Calculated properties

Q: What does HSE06 hybrid DFT give for SrOsTeO6 (P312)?
A: The theoretical energy band gap is 0.4 eV.

Q: What does r2SCAN meta-GGA give for orthorhombic Ti3MoSi4 (Pmmm) (-1.5% biaxial strain in the (001) plane)?
A: The V/N is 14 A^3/atom.

Task: estimate the r2SCAN meta-GGA result for tetragonal MgHfRh2 (P4/mmm).
Answer: bare Drude plasma energy 2.90 eV, lowest of the three principal unscreened plasma energies 2.79 eV, lowest plasmon energy ħω_pl 14.61 eV, plasmonic figure of merit −ε′/ε″ at 633 nm 0.06, solar absorptance at zero transmittance 43 % and visible light transmittance of a 10 nm film 26 %

Task: estimate the r2SCAN meta-GGA result for the (20-21) surface of ZrTi3 (P6/mmm).
Answer: vacuum work function 3.8 eV